DFT results

Formula	Space group	Method	Result
Rb6Sn5I6F10	C2/m	r2SCAN+rVV10	Rb phonon band center 76 cm^-1; Sn phonon band center 110 cm^-1; I phonon band center 56 cm^-1; F phonon band center 238 cm^-1
GeTe2Se2S6O18F6	P-1	HSE06+D3	formation energy -1.32 eV per atom